Calculated properties

Compound  Space group  Case  Functional  Remark  Perpendicular strain ε⊥ along the (100) normal [%]
CaMg2Ag2  I4/mmm  +2% biaxial strain in the (100) plane  r²SCAN  doubtful: the k-mesh, or the interpolation on it, may be too coarse  -2.944